DFT results

| Crystal | Space group | Functional | Result |
|---|---|---|---|
| SrZrO3 | #99 | DFT (PBEsol) | unit cell volume (5 atoms) 70.86 Å³ |
| Y2TeS | #194 | PET-MAD-S 1.6 (machine-learned potential) | unit cell volume 199.7 Å³; number of formula units Z 2 |